DFT results

Crystal	Symmetry	Case	Theory	Remark	Result
Fe1 Rh2 Se4	C2/m	-	r2SCAN	-	volume per atom 19.1 Å3/atom
anosovite-type tantalum(V) nitride	-	-	r2SCAN + spin-orbit coupling	-	intrinsic σ/τ along the a axis at 900 K 0.00074 ×10¹⁸ per Ω m s; b-axis electrical conductivity per relaxation time σ/τ of the undoped material at 900 K 0.00015 ×10¹⁸ per Ω m s; c-axis electrical conductivity per relaxation time σ/τ of the undoped material at 900 K 0.00039 ×10¹⁸ per Ω m s
Cu2GeSb2S6	P-42c	(100) surface	r2SCAN+rVV10	may be polar	specific surface energy 0.64 J/m²
Ba3ZrTi2O9	Amm2	at 3 GPa	DD-RSH-CAM	-	calculated energy band gap 4.52 eV
Ni1 Sc5	C2/m	-	r2SCAN	-	mean Bader effective charge QB of Ni -2.58 e
Al16 Rh7 Sc6	Fm3̄m	-	r2SCAN	without LO-TO splitting	maximum zone-center phonon frequency (no LO-TO splitting) 388 cm⁻¹
Np1 Pu3 Rb4 Te8	R3̄m	-	r2SCAN+rVV10	-	average electron effective mass 17.00 mₑ
Na₂Te(111) (Fm3̄m)/Mg₂Ge(111) (Fm3̄m)	-	-	r2SCAN+rVV10 with HSE06 band edges	-	hole barrier from Na₂Te into Mg₂Ge -2.17 eV; electron barrier from Mg₂Ge into Na₂Te 0.13 eV
As5 B1 Ga1 In3	Cm	-	PBEsol	-	formation energy -0.06 eV atom⁻¹
F6 Mg1 Ni1	R3̄m	-	r2SCAN+U+rVV10	elastically unstable	C11 24.4 GPa; C12 9.0 GPa; C13 20.9 GPa; C33 190 GPa; C44 14.8 GPa; C14 -13.5 GPa
ordered Sr₀.₅Ca₀.₅I₂	P2/m	-	r2SCAN+rVV10	-	shortest Ca–I distance 3.14 Å; shortest Sr–I distance 3.26 Å
Cl2 Cs2 F4 Pt1	I4/mmm	-	PET-MAD-S 1.6+D3(BJ) (machine-learned potential)	-	formation energy -2.14 eV atom⁻¹
Sr6PtAg5	Cmmm	-	r2SCAN	-	interband contribution to ε2 at 0.5 eV 15; interband contribution to ε2 at 0.75 eV 4.7; interband contribution to ε2 at 1 eV 2.4; interband contribution to ε2 at 1.25 eV 2.8; interband contribution to ε2 at 1.5 eV 5.6; interband contribution to ε2 at 2 eV 11
Gd1 Sn4 Ti6	R3̄m	-	r2SCAN	-	volume scaling exponent of the magnetic moment 0.55; inverse volume compressibility 99.9 GPa
Be1 La3 S7 V1 (101̄0)	P6₃	outermost layer La, subsurface S, S and BeS	r2SCAN	-	surface relaxation Δz of the outer La atoms (relative to the slab center, outward positive) -0.32 Å
a-SiO₂/largely crystalline HfO₂ with a layer of (Gd,Sm)Ox, Gd:Sm = 50:50, at 3.6×10¹⁴ cations/cm²	-	-	r2SCAN	a learned potential made the glass; this method failed its lab check	Vt shift -0.301 V; extra thickness 1.365 Å; (E − E_crystalline oxide) per cation -0.285 eV
Ag1 Pd1 Pt1 Zn1	Pmmm	-	HSE06	-	volume per atom 15.3 Å3/atom
MgLaPtIn3	Pmma	-4.5% biaxial strain in the (001) plane, other dimensions held	rMS-RPBEl	-	calculated energy band gap 0.00 eV
Pt2Si	I4/mmm	+1% uniaxial strain along [001]	MACE-MPA-0 (machine-learned potential)	doubtful	elastic strain energy 0.518 meV per atom; applied uniaxial stress (σ > 0 for tension) 1.012 GPa
K3 O8 P2 Tb1	P2₁/m	for T = 300 K	r2SCAN	-	lattice thermal conductivity 1.3 W/m·K; isotopically pure κph 1.3 W/m·K; phonon thermal conductivity for a grain size of 100 nm 1.2 W/m·K; phononic thermal diffusivity 0.61 mm²/s; isochoric volumetric heat capacity 2.16 MJ/(m³ K)
C₁₇H₁₇I₂N₂P	P1̄	-	r2SCAN+rVV10	-	per-atom electron population of the occupied C(2p) states 2.9; C 2p-band center vs. VBM (occupied states) -5.23 eV; per-atom electron population of the occupied H(1s) states 0.7; H 1s-band center vs. VBM (occupied states) -6.12 eV; per-atom electron population of the occupied P(3p) states 2.8; P 3p-band center vs. VBM (occupied states) -3.54 eV
Ga4 Ru4 Sr3 (100)	I4̄3m	outermost layer 2 Ga, subsurface 2 Ru	r2SCAN	-	work function 4.14 eV
silver indium tungstate (AgInW₂O₈)	C2/c	-	r2SCAN	-	frequency of the highest phonon mode 909 cm⁻¹; maximum ωLO(Γ) 904 cm⁻¹; average phonon frequency ⟨ω⟩ 364 cm⁻¹; Debye characteristic temperature from the first moment of the phonon spectrum 697 K; largest gap in the phonon spectrum 27 cm⁻¹; vibrational zero-point energy 67.6 meV per atom
Si₀.₃₄C₀.₃N₀.₃₆:H glass (50 at.% H, mass density 1.943 g cm⁻³)	-	-	r2SCAN+rVV10	a learned potential made the glass	⟨Z*⟩ of C -0.56 e; ⟨Z*⟩ of H 0.03 e; ⟨Z*⟩ of N -2.20 e; ⟨Z*⟩ of Si 2.78 e